Q: What does HSEsol give for RbIrF6 [No. 166]?
A: The calculated band gap is 1.81 eV.

Q: What does r2SCAN give for Sr3PtGa10O20 [C2/m]?
A: The calculated band gap is 2.57 eV.

Q: What does DD-RSH-CAM give for Kr [No. 229]?
A: The calculated band gap is 12.57 eV.
In the lab, Kr (solid, Fm-3m) shows a band gap of 11.7 eV (from Wannier series limit, n=2 and 3 lines, optical exciton series).

Q: What does HSE06 give for zincblende GeC [No. 216]?
A: The calculated band gap is 2.39 eV.

Q: What does HSE06 give for CsTlMgBr4 [P21/m]?
A: The calculated band gap is 4.46 eV.

Q: What does HSE12 give for V5Se2 [No. 139]?
A: The calculated band gap is 0.00 eV.

Q: What does DD-RSH-CAM with spin-orbit coupling give for Ga3AsS3 [Pmn21]?
A: The calculated band gap is 2.36 eV.

Q: What does HSE06 give for Na2Lu(CO3)2F [No. 15]?
A: The calculated band gap is 6.82 eV.